| compound | symmetry | functional | unit cell volume [Å³] | number of formula units Z | volume per atom [Å³] |
|---|---|---|---|---|---|
| Cd4SbB3O10 | Cm | MACE-MPA-0 (machine-learned potential) | 460.6 | 2 | 12.80 |